Task: estimate the r2SCAN meta-GGA result for RbBaAuO2 in Cmcm.
Answer: calculated smallest valence-to-conduction band separation at the same k-point 2.36 eV

Task: estimate the isotropic Eliashberg theory in PBEsol result for Ti2NbH2 in I4/mmm.
Answer: isotropic Eliashberg Tc 10.3 K

Q: What does DFT-LDA give for InAlSn2O6 in R3?
A: The reciprocal of the direction-averaged inverse hole effective mass is 2.225 m_0.

Task: estimate the DFT (PBE) result for TiNbC2 in P4/mmm (P = 3 GPa).
Answer: minimum optical phonon frequency ω_min at the Γ point (imaginary modes negative) 259.7 cm-1